## Pt7PdGe2 in Cm
optB88-vdW results
unit cell volume (20 atoms): 334.4 Å³

## LuN in Fm-3m
BLYP results
cell volume (8 atoms): 111.6 Å³

## Ga2NiY in Cmcm
r2SCAN+rVV10 results
cell volume: 271.0 Å³
number of atoms in the cell: 16

## WMgN2 in P6_3mc
HSE results
cell volume V: 85.63 Å³
number of atoms in the cell: 8

## HfCrN in Cmmm
MACE-MPA-0 (machine-learned potential) results
conventional cell volume: 148.0 Å³
number of formula units Z: 4

## CdHg3Te4 in P-43m
PBE+D3 results
unit cell volume: 284.9 Å³
number of atoms in the cell: 8

## Ga2PdZr2 in P4/mbm
r²SCAN results
volume of the conventional unit cell (10 atoms): 179.9 Å³
volume per atom: 17.99 Å³

## Ni4YSi in Cmmm
MACE-MPA-0 (machine-learned potential) results
cell volume V (12 atoms): 163.9 Å³

## Rb2Se3 in Cmc2_1
GGA-PBEsol results
volume of the unit cell (Z = 4): 644.3 Å³

## Rb2YScS4 in P-3m1
r²SCAN results
unit-cell volume: 207.0 Å³
number of atoms in the cell: 8

## NiCuO2 in I4_1/amd
r2SCAN+U results
cell volume V: 147.8 Å³
number of formula units Z: 4
volume per atom: 9.240 Å³

## MoNb3Ta2C6 in P3m1
PET-OMat-S (machine-learned potential) results
cell volume V: 134.4 Å³
number of formula units Z: 1

## Al3Fe4Ge in P4/mmm
r²SCAN results
unit cell volume: 98.56 Å³
number of atoms in the cell: 8

## AuCrS2 in R3m
GGA-PBE results
unit cell volume (hexagonal axes): 218.6 Å³
number of atoms in the cell: 12

## TiOBr in Pmmn
RPBE results
remark: it relaxed far from the starting structure
cell volume V (6 atoms): 138.1 Å³

## Sc24PdTe11S24 in Pmmm
HSEsol results
cell volume: 1449 Å³
number of formula units Z: 1

## FeNbSi2 in Pbam
r²SCAN results
volume of the unit cell: 629.8 Å³
number of formula units Z: 12
volume per atom: 13.12 Å³

## ZnMgO2 in P4/mmm
r2SCAN+rVV10 results
unit-cell volume: 37.80 Å³
number of formula units Z: 1

## Pb2SnFe6Si3 in P3m1
PET-OMat-S (machine-learned potential) results
unit cell volume: 188.8 Å³
number of formula units Z: 1

## CrSi3 in C2/m
r²SCAN results
unit cell volume: 2312 Å³
number of atoms in the cell: 160

## Ga7Pt2Sc in I4/mmm
GGA-PBEsol results
unit cell volume (20 atoms): 341.6 Å³

## Li2ZnF4 in P4122
r²SCAN results
cell volume V: 287.0 Å³
number of formula units Z: 4
volume per atom: 10.25 Å³

## Li2Sr4Mg6N7 in P3m1
r2SCAN+rVV10 results
cell volume (Z = 1): 287.7 Å³

## PdFe in Pm-3m
EAM (force field) results
remark: not the ground state
volume of the unit cell (2 atoms): 26.29 Å³